Calculated properties

MoW2Al6 [C222, No. 21] was studied in r²SCAN, where its volume of the conventional unit cell (Z = 2) equals 273.2 Å³.

Within SevenNet-l3i5 (machine-learned potential), Pb3In2O5F2 [I4/mmm] is found to have a unit-cell volume of 395.1 Å³ and a number of atoms in the cell of 24.

MnPd2Sb [Pm-3m, No. 221] was studied in PET-OMat-S (machine-learned potential), where its unit-cell volume equals 275.7 Å³ and its number of atoms in the cell equals 16.

GdPtP [P-6m2] was studied in r²SCAN, where its unit cell volume equals 58.29 Å³ and its number of formula units Z equals 1.

Within GGA-PBEsol, PbMgC2O6 [R-3, No. 148] is found to have a unit cell volume (hexagonal axes, Z = 3) of 348.1 Å³.

costibite CoSbS [Pmn21, No. 31] was studied in r2SCAN+rVV10, where its unit cell volume (Z = 2) equals 101.0 Å³.

Within r2SCANh, Ag2ZnBr4 [I-4, No. 82] is found to have a unit-cell volume of 412.7 Å³ and a number of formula units Z of 2.

spinel CdAl2O4 [Fd-3m] was studied in DFT-LDA, where its cell volume V equals 575.1 Å³, its number of formula units Z equals 8 and its volume per atom equals 10.27 Å³.

Cr5Si3 [I4/mcm] was studied in r²SCAN, where its unit-cell volume equals 390.1 Å³ and its number of formula units Z equals 4.

CsMg4PAs2 [P4/mmm] was studied in PET-MAD-S 1.6+D3(BJ) (machine-learned potential), where its unit cell volume equals 204.3 Å³ and its number of atoms in the cell equals 8.

MgZnSi2P4 [I-4] was studied in GGA-PBEsol, where its cell volume V equals 315.7 Å³ and its number of formula units Z equals 2.

Within r²SCAN, FeAlTeO6 [P-421m] is found to have a unit cell volume (18 atoms) of 183.2 Å³ and a volume per atom of 10.18 Å³.

Within SevenNet-0 (machine-learned potential), Ga4Bi2SeS [I-4m2] is found to have a unit-cell volume of 385.6 Å³ and a number of formula units Z of 2.

Within r²SCAN, Tl2Te3 [C2/c, No. 15] is found to have a cell volume (20 atoms) of 695.6 Å³.

Within r²SCAN, A-type La2O3 is found to have a cell volume V of 81.90 Å³ and a number of atoms in the cell of 5.

CsGeI3 [R3m, No. 160] was studied in GGA-PBE, where its unit cell volume (hexagonal axes) equals 688.6 Å³ and its number of atoms in the cell equals 15.

Sr2PbNbO6 [P4/mmm, No. 123] was studied in SevenNet-0 (machine-learned potential), where its cell volume (10 atoms) equals 152.0 Å³.

Ca2PtO4 [Cmmm] was studied in MACE-MPA-0 (machine-learned potential), where its cell volume V equals 204.4 Å³ and its number of atoms in the cell equals 14.

Be3Te2S [Cc, No. 9] was studied in DFT-LDA, where its unit cell volume (Z = 4) equals 447.0 Å³.

Within r2SCAN+D3(BJ), CsGaH4 [F-43m, No. 216] is found to have a cell volume of 475.8 Å³, a number of formula units Z of 4 and a volume per atom of 19.82 Å³.

Sn6PbGeSi4 [C222, No. 21] was studied in PET-OMat-S (machine-learned potential), where its volume of the unit cell (24 atoms) equals 722.8 Å³.

Within GGA-PBEsol, Li2Mg2BiAs [P-4m2] is found to have a unit-cell volume of 134.2 Å³, a number of formula units Z of 1 and a volume per atom of 22.36 Å³.

Within r²SCAN, Ti6Ni5Ru [C2/m, No. 12] is found to have a cell volume (Z = 2) of 325.7 Å³ and a volume per atom of 13.57 Å³.

antiperovskite La3InO [Pm-3m, No. 221] was studied in BEEF-vdW, where its conventional cell volume equals 134.0 Å³ and its number of atoms in the cell equals 5.